First-principles data

Q: What does r2SCAN meta-GGA give for Ga2 O8 Sr3 Zr1 (P-3m1)?
A: The E_f is -2.87 eV atom⁻¹.

Task: estimate the r2SCAN with spin–orbit coupling result for electron transport in As3 Br1 O6 Pb2 (P21/m).
Answer: Seebeck coefficient at 300 K and a carrier concentration of 1e+18 cm⁻³ -583 uV/K, Seebeck coefficient at 300 K and a carrier concentration of 1e+19 cm⁻³ -386 uV/K, Seebeck coefficient at 300 K and a carrier concentration of 1e+20 cm⁻³ -198 uV/K and Seebeck coefficient at 300 K and a carrier concentration of 1e+21 cm⁻³ -65 uV/K